Simulation summary

G0W0@r2SCAN, with spin-orbit coupling where it matters, averaged at 300 K gives Ca₂InGa₂GeSi₂O₁₂F (No. 11) (start: r²SCAN, carriers: holes) an average hole effective mass (G0W0) of 3.49 mₑ. DFT (r2SCAN) gives La₂IrCu (No. 11) a modulus of rigidity (G) of 16 GPa and a Young's modulus (Y) of 45 GPa.